{"formula": "MgO(100) on hexagonal BN(0001)", "xc": "r²SCAN+rVV10", "separation work [J/m²]": 0.394, "minimum interfacial distance [Å]": 3.00, "interfacial dipole energy [eV]": 0.132}
{"formula": "CaCu2GeS4", "sg": "I-42m", "xc": "DFT-r2SCAN", "remark": "signs depend on the cell's orientation", "electronic term of the EO tensor element r41 [pm/V]": 1.67, "electronic term of the EO tensor element r63 [pm/V]": 1.61}
{"formula": "LiPd4Au4", "sg": "I4/mmm", "xc": "DFT-r2SCAN", "rigidity modulus [GPa]": 41, "Young's modulus E [GPa]": 113}
{"formula": "Ta3TeBr7", "sg": "Cm", "xc": "r²SCAN+rVV10", "n(Ta 5d) per atom summed over filled states": 3.9, "DOS-weighted average of E − E_VBM over occupied Ta 5d states [eV]": -2.60, "n(Te 5s) per atom summed over filled states": 1.8, "DOS-weighted average of E − E_VBM over occupied Te 5s states [eV]": -10.88, "n(Te 5p) per atom summed over filled states": 4.1, "DOS-weighted average of E − E_VBM over occupied Te 5p states [eV]": -2.44}
{"formula": "Ni2Pt", "sg": "Cmcm", "xc": "DFT-r2SCAN", "n(Ni 3d) per atom summed over filled states": 8.8, "mean energy of the filled nickel 3d states measured from the Fermi level [eV]": -2.12, "n(Pt 5d) per atom summed over filled states": 9.0, "mean energy of the filled platinum 5d states measured from the Fermi level [eV]": -3.96}
{"formula": "MgAu5", "sg": "P-62m", "xc": "DFT-r2SCAN", "interband contribution to ε_2 at 0.5 eV": 114, "interband contribution to ε_2 at 0.75 eV": 37, "interband contribution to ε_2 at 1 eV": 22, "interband contribution to ε_2 at 1.25 eV": 19, "interband contribution to ε_2 at 1.5 eV": 16, "interband contribution to ε_2 at 2 eV": 5.9}
{"formula": "C7H12Ag3N3O6S", "sg": "P-1", "xc": "DFT-HSE06", "calculated energy gap [eV]": 3.8}
{"formula": "IrBi2", "sg": "P-1", "xc": "r²SCAN+D4", "magnetization M [μ_B/atom]": 0.0}
{"formula": "LiAlGe", "sg": "F-43m", "case": "Al vacancy, in the growth that favours it most", "xc": "r²SCAN with HSE06 band edges", "remark": "further charges may be stable", "formation energy at the VBM for charge state +1 [eV]": 2.68, "formation energy at the VBM for charge state -1 [eV]": 2.43, "formation energy at the VBM for charge state -2 [eV]": 2.64, "formation energy at the VBM for charge state -3 [eV]": 3.06}
{"formula": "SrEuMgWO6", "sg": "F-43m", "xc": "DFT-r2SCAN", "N_v at 300 K [cm^-3]": 3.1e+21, "energy offset ΔE to the next same-spin valence band [eV]": 0.00}
{"formula": "ordered CuIn0.5Ga0.5O2", "sg": "R-3m", "case": "1 + 1 superlattice", "xc": "DFT-HSE06", "conduction-band effective mass [m0]": 0.45}
{"formula": "ordered Rb0.5Na0.5GeAs", "sg": "P3m1", "xc": "r²SCAN+rVV10", "rubidium electric field gradient (V_zz) [×10²¹ V/m²]": -7.66, "Rb quadrupolar asymmetry parameter η_Q": 0.00, "Rb quadrupolar coupling constant C_Q (absolute value) [MHz]": 24.7, "highest Rb NQR frequency [MHz]": 12.4, "sodium electric field gradient (V_zz) [×10²¹ V/m²]": -0.088, "Na quadrupolar asymmetry parameter η_Q": 0.00}
{"formula": "C14 Laves phase YbCd2", "xc": "DFT-r2SCAN", "EPC constant λ": 0.20, "relative contribution of the three lowest phonon branches to λ [%]": 13, "superconducting transition temperature [K]": 0.00, "anisotropic superconducting transition temperature [K]": 0.00, "electronic specific heat coefficient γ including electron-phonon enhancement [mJ/(K² mol of formula units)]": 5.3, "electronic density of states N(E_F) for both spin directions [per eV per atom]": 0.63}
{"formula": "ilmenite magnesium titanate", "case": "Pm_Mg center, in the growth that favours it most", "xc": "r²SCAN with HSE06 band edges", "remark": "further charges may be stable", "formation energy at the VBM for charge state +1 [eV]": -2.87, "formation energy at the VBM for charge state 0 [eV]": 1.34}
{"formula": "K2PbUCl8", "sg": "P2/m", "xc": "r²SCAN+U", "magnetization M [μ_B/atom]": 0.2}
{"formula": "TaMnIr2", "sg": "P4/mmm", "xc": "DFT-HSE06", "remark": "doubtful: it relaxed to a cell whose proportions differ from the given one's by over 8%", "magnetization M [μ_B/atom]": 1.0}